* tetragonal HfIr2TiY in I-4m2, no. 119: r2SCAN meta-GGA (remark: metallic, and in good metals electrons carry most of the heat) electronic thermal conductivity by Wiedemann Franz at 300 K 13 W/(m K), bulk over shear modulus 4.54, longitudinal sound speed 4.15 km/s, transverse sound speed 1.71 km/s, mean sound speed 1.94 km/s, Debye temperature 211 K, minimum lattice thermal conductivity 0.56 W/(m K)
* monoclinic CaLiO3Tl in P2_1/m, no. 11: r2SCAN meta-GGA electron density of states mass 0.36 m_e, effective density of conduction states at 300 K 5.4e+18 per cm³, distance to the next conduction band 1.80 eV, hole mass 2.2 m_e, hole density of states mass 2.9 m_e, effective density of valence states at 300 K 1.2e+20 per cm³
* monoclinic Ag2Au6Pd3 in C2/m, no. 12: r2SCAN meta-GGA elastic constant (C46) -3.6 GPa
* cubic AlBiH6 in Fm-3m, no. 225: DFT (PBEsol) volume 14.2 Å³/atom
* orthorhombic Ba3Ga2Si3 in Cmcm, no. 63: r2SCAN meta-GGA reflectance (450 nm) 43 %, reflectance (550 nm) 40 %, reflectance (633 nm) 41 %, reflectance (650 nm) 41 %
* half-Heusler InLiSi: optB88-vdW Poisson's ratio (Hill average) 0.177, longitudinal speed of sound in a polycrystal 5.012 km/s, transverse speed of sound in a polycrystal 3.139 km/s, elastic Debye temperature 373.9 K
* scheelite SrWO4 in I41/a: r2SCAN meta-GGA bulk over shear modulus 2.07, longitudinal sound speed 4.37 km/s, transverse sound speed 2.37 km/s, mean sound speed 2.64 km/s, Debye temperature 322 K, minimum lattice thermal conductivity 0.85 W/(m K)
* Cs4Mg3H10 in Cmce, Cu on Mg's site, site 4a at 0 0 0: HSE06 hybrid DFT (remark: further charges may be stable) transition level above valence band (+3/+2) 0.43 eV, transition level below conduction band (+3/+2) 3.84 eV, transition level above valence band (+2/+1) 0.69 eV, transition level below conduction band (+2/+1) 3.58 eV, transition level above valence band (+1/-1) 2.56 eV, transition level below conduction band (+1/-1) 1.71 eV
* rhombohedral CaSb2Ti in R-3m, no. 166: r2SCAN+rVV10 nearest neighbours (Ti–Sb) 2.82 Å, nearest neighbours (Ca–Sb) 3.13 Å
* Hf2AuP in R-3m: r2SCAN meta-GGA width of hyperbolic range 0.00 eV, mean interband ε2 from 800 to 2500 nm 38
* monoclinic Al2MgN4Sn in Pc, no. 7, point defect Li(Mg): r2SCAN+rVV10, against HSE06's band edges defect's acceptor level, above the valence-band top 1.08 eV, defect's deepest level, from the nearer band edge 1.08 eV
* orthorhombic CuSScSe2Sr in Cmcm, no. 63, point defect N(Se): r2SCAN with HSE06 band edges (remark: further charges may be stable) unpaired electrons (charge 0) 1, unpaired electrons (charge -1) 0.00